According to r2SCAN, La2CuGe6 (Amm2) has a ΔH$_f$ of -0.49 eV/atom.
At the PET-OMat-S (machine-learned potential) level, Ta$_3$Ag (Cmmm, No. 65) shows a ΔH$_f$ of 0.10 eV/atom.
At the r²SCAN+U level, Na2CaPuO4 (P2/m) shows a ΔH$_f$ of -2.79 eV/atom.
At the PBEsol+D3(BJ) level, Au$_2$In$_5$Sn$_3$ (P1, No. 1) (remark: doubtful: it includes the strain energy of another functional's geometry) shows a ΔH$_f$ of -0.12 eV/atom.
At the HSE06 level, Sb$_2$CuCS$_2$ (P3m1, No. 156) shows a ΔH$_f$ of 0.50 eV/atom.
According to r2SCAN, Ca3YZn4 (P4/mmm) has a ΔH$_f$ of -0.27 eV/atom.
According to PET-OMat-S (machine-learned potential), SrMg2Au2Al2 (R-3m) has a ΔH$_f$ of -0.48 eV/atom.
According to PBEsol, Ag$_2$HgGeSSe$_3$ (Cm, No. 8) has a ΔH$_f$ of -0.19 eV/atom.
At the HSE06 level, AgGePH3Br3 (Cc) shows a ΔH$_f$ of -0.38 eV/atom.
According to PET-OMat-S (machine-learned potential), Ca$_2$AuSb (Fm-3m, No. 225) has a ΔH$_f$ of -0.92 eV/atom.
At the r2SCAN level, NiRh$_4$Zn$_2$Sn (P4/mmm, No. 123) shows a ΔH$_f$ of -0.37 eV/atom.
According to r2SCAN, C$_9$H$_7$P$_3$ (P-1, No. 2) (remark: doubtful: it includes the strain energy of another functional's geometry) has a ΔH$_f$ of 0.23 eV/atom.